First-principles data

C3H14F5N [No. 2]
functional: r2SCAN+rVV10
unit cell volume (46 atoms): 376.3 Å³

LaAuGa2 [No. 12]
functional: PET-OMat-S (machine-learned potential)
unit cell volume: 178.9 Å³
number of formula units Z: 2

SrAg4 [No. 139]
functional: DFT-PBEsol
unit cell volume (10 atoms): 223.2 Å³

LuNiAs [P63/mmc]
functional: DFT-PBEsol
unit cell volume: 100.6 Å³
number of formula units Z: 2
volume per atom: 16.76 Å³

In11Ga12Ge2P23 [P3m1]
functional: DFT-HSE06
unit cell volume: 1102 Å³
number of atoms in the cell: 48

Nb3TaO8 [Cmmm]
functional: DFT (LDA)
unit cell volume (24 atoms): 274.9 Å³

InGaB2P3Sb [No. 8]
functional: MACE-MPA-0 (machine-learned potential)
remark: doubtful: it relaxed to a cell whose proportions differ from the given one's by over 8%
unit cell volume: 293.8 Å³
number of formula units Z: 2

TiPdSi2 [Pmn21]
functional: PET-MAD-S 1.6 (machine-learned potential)
unit cell volume: 114.0 Å³
number of atoms in the cell: 8
volume per atom: 14.25 Å³

HfZr2SiO8 [No. 8]
functional: DFT-PBEsol
unit cell volume: 305.2 Å³
number of formula units Z: 2

CsSnS3 [No. 2]
functional: DFT-r2SCAN
unit cell volume (10 atoms): 324.3 Å³

BeCdSi2As4 [No. 82]
functional: PET-OMAD-S (machine-learned potential)
unit cell volume (Z = 2): 338.8 Å³

C13H6Se12 [No. 2]
functional: r2SCAN+D3(BJ)
unit cell volume (Z = 2): 1051 Å³

dibismuth tetroxide [No. 15]
functional: DFT-r2SCAN
unit cell volume (24 atoms): 342.9 Å³
volume per atom: 14.29 Å³

ordered Ta0.25Nb0.75W [No. 65]
functional: DFT-PBEsol
unit cell volume (16 atoms): 263.5 Å³
volume per atom: 16.47 Å³

K2Sb4S7 [No. 15]
functional: r2SCAN+rVV10
unit cell volume: 1399 Å³
number of formula units Z: 4

AgAsO3 [No. 148]
functional: DFT-r2SCAN
unit cell volume (hexagonal axes): 358.1 Å³
number of formula units Z: 6